Ni2CeF8 in C2/m by HSE06 => sizes of the largest moments within atomic spheres (Ni) 1.78 μB
MgCu2GeTe4 in I-42m, temperature: 300 K by r2SCAN+rVV10 => median free path (heat carriers) 95 nm, median speed (heat carriers) 1.8 km/s, median lifetime (heat carriers) 51 ps
MnFe4PdPt2 in Pmmm, on the lattice of MnFe4PdNi2 by PBEsol (remark: doubtful) => mean distance to the nearest neighbour 2.477 Å, mean distance from the Pt site to its 12 nearest neighbours 2.572 Å
Co2Ca3O7 in Cmc21 by r2SCAN+U => hydrostatic bulk modulus 147 GPa
Ga2CuIr2CoTi2 in P-4m2 by r²SCAN => plasma frequency 3.50 eV, rms Fermi velocity 3.42 ×10⁵ m/s, resistivity times mean free path 14.2 ×10⁻¹⁶ Ω m², lowest plasma frequency 3.44 eV, highest plasma frequency 3.52 eV, resistivity times mean free path along best axis 14.1 ×10⁻¹⁶ Ω m²
AgCu2Pd5Ca2 in P4/mbm by r²SCAN => plasma frequency 3.44 eV, rms Fermi velocity 5.53 ×10⁵ m/s, resistivity times mean free path 25.3 ×10⁻¹⁶ Ω m², lowest plasma frequency 2.90 eV, highest plasma frequency 4.31 eV, resistivity times mean free path along best axis 17.9 ×10⁻¹⁶ Ω m²
SnO2 in P3121 by r2SCAN with the gap of HSE06, with independent particles => highest principal long-wave refractive index 1.83, energy of the single oscillator that stands for its dispersion 7.8 eV
GaLa8Ge5 in I-4 by r²SCAN => density 6.18 g/cm³
HgNdCsSe3 in Cmcm by r2SCAN+rVV10 shifted to the HSE06 gap => refractive index at long wavelengths 2.44, electronic permittivity 5.96, refractive index at 589 nm 2.67, birefringence at long wavelengths 0.182, birefringence at 589 nm 0.251, onset of direct absorption at 1 per μm 2.38 eV
PdK2F4 in P4/mmm, Cl_F, 1 out of 16 by DD-r2SCANH => theoretical widest gap near the Fermi level 7.233 eV, theoretical gap between filled and empty levels 7.233 eV
C14 Laves phase Os2Dy, (0001) facet, outermost layer a half-occupied layer of Os, subsurface Dy by r²SCAN => outer atoms move out from slab middle (Os) -0.42 Å
PuTl2Br2Cl4 in C2/m by r2SCAN+rVV10 => electron mass (along a) 5.8 m_e, electron mass (along b) 19 m_e
melt-quenched amorphous Al2O3–Ta2O5–HfO2 (37.6 mol% Al2O3, 33.3 mol% Ta2O5, 29.1 mol% HfO2) by r2SCAN+rVV10 (remark: a learned potential made the glass; this method failed its lab check; its conductivities tend to be low) => Allen-Feldman thermal conductivity (600 K) 0.954 W/(m K)
PtICl3 in C2/m by r2SCAN+rVV10 => volume 25 Å³ per atom
Al2Zn3 in R-3m by r²SCAN => field gradient Vzz (Al) 0.65 ×10²¹ V/m², field gradient's asymmetry (Al) 0.00, quadrupole coupling size (Al) 2.29 MHz, highest NQR line (Al) 0.687 MHz
PtRuHfMg in F-43m by r²SCAN => bulk modulus 179 GPa